Simulation summary

At the r²SCAN level, Y2Rh5Sb2 in P4/mmm shows a 450 nm reflectance of 55 %, a 550 nm reflectance of 57 %, a 633 nm reflectance of 57 % and a 650 nm reflectance of 56 %.

According to r²SCAN, ScMg3Au2 in Pmc2_1, orthorhombic has a 450 nm reflectance of 61 %, a 550 nm reflectance of 66 %, a 633 nm reflectance of 68 % and a 650 nm reflectance of 68 %.

At the r²SCAN level, SrCu3S3 in P63/m shows a 450 nm reflectance of 16 %, a 550 nm reflectance of 11 %, a 633 nm reflectance of 10 % and a 650 nm reflectance of 10 %.

At the r²SCAN level, Na2ZnSi in Cmcm shows a 450 nm reflectance of 51 %, a 550 nm reflectance of 50 %, a 633 nm reflectance of 45 % and a 650 nm reflectance of 44 %.

At the r2SCAN+rVV10 level, PdSb3 in Im-3, cubic shows a 450 nm reflectance of 53 %, a 550 nm reflectance of 58 %, a 633 nm reflectance of 60 % and a 650 nm reflectance of 60 %.

According to r²SCAN, Sc3Cu6Ga5 in Immm, orthorhombic has a 450 nm reflectance of 46 %, a 550 nm reflectance of 52 %, a 633 nm reflectance of 60 % and a 650 nm reflectance of 61 %.

At the r²SCAN level, Nb7P4 in C2/m shows a 450 nm reflectance of 52 %, a 550 nm reflectance of 55 %, a 633 nm reflectance of 56 % and a 650 nm reflectance of 56 %.

According to r²SCAN, PrPdSn in P-62m, hexagonal has a 450 nm reflectance of 48 %, a 550 nm reflectance of 48 %, a 633 nm reflectance of 50 % and a 650 nm reflectance of 52 %.

According to r²SCAN, Mg3Pt5 in Cmmm, orthorhombic has a 450 nm reflectance of 60 %, a 550 nm reflectance of 58 %, a 633 nm reflectance of 60 % and a 650 nm reflectance of 60 %.

At the r²SCAN level, Mg6Ir2Zn in P4_2/mnm, tetragonal shows a 450 nm reflectance of 53 %, a 550 nm reflectance of 53 %, a 633 nm reflectance of 57 % and a 650 nm reflectance of 58 %.

At the r²SCAN level, Y2PdZn3Ga4 in P-4m2 shows a 450 nm reflectance of 54 %, a 550 nm reflectance of 57 %, a 633 nm reflectance of 58 % and a 650 nm reflectance of 58 %.

At the r²SCAN level, YbZn11 in I4_1/amd, tetragonal shows a 450 nm reflectance of 73 %, a 550 nm reflectance of 72 %, a 633 nm reflectance of 69 % and a 650 nm reflectance of 69 %.

According to r²SCAN, Ca2YAu6 in C2/m, monoclinic has a 450 nm reflectance of 47 %, a 550 nm reflectance of 52 %, a 633 nm reflectance of 55 % and a 650 nm reflectance of 56 %.

According to r²SCAN, Ca3In2Ge3 in Cmcm, orthorhombic has a 450 nm reflectance of 56 %, a 550 nm reflectance of 57 %, a 633 nm reflectance of 53 % and a 650 nm reflectance of 52 %.

According to r²SCAN, Sc2RhGeSi in C2/m, monoclinic has a 450 nm reflectance of 46 %, a 550 nm reflectance of 46 %, a 633 nm reflectance of 47 % and a 650 nm reflectance of 46 %.

According to r²SCAN, ordered ScZrSb0.5As0.5 in I4mm, tetragonal has a 450 nm reflectance of 38 %, a 550 nm reflectance of 43 %, a 633 nm reflectance of 51 % and a 650 nm reflectance of 50 %.

At the r²SCAN level, V2IrSi2 in P4/mbm, tetragonal shows a 450 nm reflectance of 48 %, a 550 nm reflectance of 52 %, a 633 nm reflectance of 52 % and a 650 nm reflectance of 52 %.

At the r²SCAN level, MgPd3Au12 in P4/mmm, tetragonal shows a 450 nm reflectance of 53 %, a 550 nm reflectance of 54 %, a 633 nm reflectance of 63 % and a 650 nm reflectance of 65 %.

According to r²SCAN, HfZrNiP in P2_1/m, monoclinic has a 450 nm reflectance of 43 %, a 550 nm reflectance of 43 %, a 633 nm reflectance of 45 % and a 650 nm reflectance of 46 %.

At the r²SCAN level, MgIn2Sn in P4mm, tetragonal shows a 450 nm reflectance of 88 %, a 550 nm reflectance of 88 %, a 633 nm reflectance of 87 % and a 650 nm reflectance of 87 %.

At the r²SCAN level, BaCu5Ga7 in Imm2, orthorhombic shows a 450 nm reflectance of 67 %, a 550 nm reflectance of 69 %, a 633 nm reflectance of 70 % and a 650 nm reflectance of 70 %.

At the r²SCAN level, V2CSb in R-3m shows a 450 nm reflectance of 46 %, a 550 nm reflectance of 59 %, a 633 nm reflectance of 63 % and a 650 nm reflectance of 64 %.

At the r²SCAN level, LiSr2Pd4As3 in P-4m2, tetragonal shows a 450 nm reflectance of 36 %, a 550 nm reflectance of 47 %, a 633 nm reflectance of 45 % and a 650 nm reflectance of 45 %.

According to r²SCAN, FeIr4Ga3 in P4/mmm, tetragonal has a 450 nm reflectance of 49 %, a 550 nm reflectance of 48 %, a 633 nm reflectance of 48 % and a 650 nm reflectance of 48 %.